First-principles data

[r2SCAN] Fe4ZrB2 in P4_2/mnm: stiffness matrix element C11 = 312 GPa, stiffness matrix element C12 = 84.6 GPa, stiffness matrix element C13 = 143 GPa, stiffness matrix element C33 = 312 GPa, stiffness matrix element C44 = 132 GPa, stiffness matrix element C66 = 110 GPa
[r2SCAN] silver lead diphosphate (Ag2PbP2O7) in P-1: stiffness matrix element C45 = 3.5 GPa, stiffness matrix element C46 = 5.2 GPa, stiffness matrix element C56 = 5.5 GPa
[r2SCAN+rVV10] C15H17AgN2O2S in P-1: stiffness matrix element C24 = 0.3 GPa, stiffness matrix element C25 = -1.6 GPa, stiffness matrix element C26 = 0.6 GPa, stiffness matrix element C34 = 0.0 GPa, stiffness matrix element C35 = -2.4 GPa, stiffness matrix element C36 = -1.2 GPa
[r2SCAN] Zr2MnS4 in C2/m: stiffness matrix element C46 = -11.6 GPa
[r2SCAN+rVV10] ordered ZnTe0.5Se0.5 in Cm: stiffness matrix element C44 = 33.6 GPa, stiffness matrix element C55 = 28.4 GPa, stiffness matrix element C66 = 21.0 GPa, stiffness matrix element C15 = 3.2 GPa, stiffness matrix element C25 = 7.7 GPa, stiffness matrix element C35 = -11.7 GPa
[r2SCAN] Ga4Pd3RhY2 in P-4m2: stiffness matrix element C11 = 138 GPa, stiffness matrix element C12 = 121 GPa, stiffness matrix element C13 = 114 GPa, stiffness matrix element C33 = 149 GPa, stiffness matrix element C44 = 36.8 GPa, stiffness matrix element C66 = 45.3 GPa
[r2SCAN and HSE06] IrPtSrO6 in P312: stiffness matrix element C11 = 205 GPa, stiffness matrix element C12 = 116 GPa, stiffness matrix element C13 = 70.0 GPa, stiffness matrix element C33 = 104 GPa, stiffness matrix element C44 = 42.3 GPa, stiffness matrix element C15 = -11.7 GPa
[r2SCAN] Pt3Ta in P2_1/m: stiffness matrix element C44 = 79.0 GPa, stiffness matrix element C55 = 103 GPa, stiffness matrix element C66 = 115 GPa, stiffness matrix element C15 = 13.8 GPa, stiffness matrix element C25 = -13.4 GPa, stiffness matrix element C35 = -4.0 GPa
[r2SCAN] NiMg4La in Pmma: stiffness matrix element C44 = 30.3 GPa, stiffness matrix element C55 = 32.4 GPa, stiffness matrix element C66 = 44.1 GPa
[r2SCAN+U] huntite-type neodymium iron borate: stiffness matrix element C11 = 327 GPa, stiffness matrix element C12 = 191 GPa, stiffness matrix element C13 = 112 GPa, stiffness matrix element C33 = 206 GPa, stiffness matrix element C44 = 50.7 GPa, stiffness matrix element C14 = 27.9 GPa
[r2SCAN] Li2CdSiO4 in Pmn21: stiffness matrix element C11 = 201 GPa, stiffness matrix element C12 = 81.0 GPa, stiffness matrix element C13 = 79.4 GPa, stiffness matrix element C22 = 112 GPa, stiffness matrix element C23 = 37.2 GPa, stiffness matrix element C33 = 160 GPa
[r2SCAN] SrCa(O2)2 in C2: stiffness matrix element C46 = 1.2 GPa
[r2SCAN] potassium aluminum tetrafluoride (KAlF4) in P2_1/m: stiffness matrix element C11 = 61.8 GPa, stiffness matrix element C12 = 28.5 GPa, stiffness matrix element C13 = 35.3 GPa, stiffness matrix element C22 = 135 GPa, stiffness matrix element C23 = -0.6 GPa, stiffness matrix element C33 = 97.8 GPa
[r2SCAN+rVV10] C2H13B11KNO in C2/m: stiffness matrix element C46 = -1.7 GPa
[r2SCAN+rVV10] C22H22CoN4O6 in P-1: stiffness matrix element C11 = 23.5 GPa, stiffness matrix element C12 = 10.2 GPa, stiffness matrix element C13 = 16.8 GPa, stiffness matrix element C22 = 24.5 GPa, stiffness matrix element C23 = 13.1 GPa, stiffness matrix element C33 = 43.2 GPa
[r2SCAN] La8CuSi2 in C2/m: stiffness matrix element C11 = 53.0 GPa, stiffness matrix element C12 = 27.3 GPa, stiffness matrix element C13 = 24.8 GPa, stiffness matrix element C22 = 74.5 GPa, stiffness matrix element C23 = 37.0 GPa, stiffness matrix element C33 = 47.6 GPa